Computed values

compound & space group & method & result \\
\hline
Ag$_{4}$Cu$_{3}$ & I4/mmm, #139 & HSE12s & cell volume (14 atoms) 216.7 Å³ \\
inverse perovskite Sc$_{3}$AlN & - & r2SCAN & volume of the unit cell 85.89 Å³; number of formula units Z 1; volume per atom 17.18 Å³ \\
Ga$_{2}$Al$_{3}$As$_{3}$Sb$_{2}$ & I$\bar{4}$m2, #119 & PET-MAD-S 1.6 (machine-learned potential) & volume of the conventional unit cell (20 atoms) 508.5 Å³ \\
Mn$_{6}$Co$_{5}$Ga & Cmmm, #65 & r2SCAN & cell volume V (24 atoms) 294.7 Å³; volume per atom 12.28 Å³ \\
Ti2Mo3 & R-3m & r2SCAN & cell volume (hexagonal axes) 236.4 Å³; number of atoms in the cell 15 \\
NaSnP & P6$_{3}$mc, #186 & RPBE & cell volume 165.4 Å³; number of atoms in the cell 6 \\
Hf$_{2}$Zr$_{2}$O & P4/mmm, #123 & r2SCAN & cell volume V 92.20 Å³; number of atoms in the cell 5; volume per atom 18.44 Å³ \\
Gd3HfO & P-4m2 & MACE-MPA-0 (machine-learned potential) & unit cell volume (5 atoms) 115.7 Å³; volume per atom 23.14 Å³ \\
TaNbAsP & P3m1, #156 & MACE-MPA-0 (machine-learned potential) & volume of the conventional unit cell 65.35 Å³; number of formula units Z 1 \\
LuMgPd$_{2}$ & Fm$\bar{3}$m, #225 & r2SCAN & unit cell volume (Z = 4) 289.6 Å³ \\
MnRhSb & F$\bar{4}$3m, #216 & r2SCAN & volume of the conventional unit cell (Z = 4) 227.1 Å³; volume per atom 18.93 Å³ \\
Mg$_{2}$SnSiP$_{4}$ & I$\bar{4}$, #82 & PET-OMAD-S (machine-learned potential) & cell volume (16 atoms) 363.5 Å³ \\
C$_{14}$H$_{16}$N$_{2}$O$_{6}$ & P$\bar{1}$, #2 & r2SCAN+D3(BJ)-ATM & unit cell volume 326.8 Å³; number of atoms in the cell 38; volume per atom 8.600 Å³ \\
ordered AlSe$_{0.5}$S$_{0.5}$ & P$\bar{6}$m2, #187 & SevenNet-l3i5+D3(BJ) (machine-learned potential) & unit cell volume 182.0 Å³; number of atoms in the cell 8 \\
RuIr$_{4}$Si$_{5}$ & Cmmm, #65 & PBEsol & volume of the unit cell 259.8 Å³; number of formula units Z 2 \\
Zr$_{3}$S$_{2}$Se$_{4}$ & C2/m, #12 & r2SCAN+D3(BJ)-ATM & cell volume (Z = 2) 449.2 Å³ \\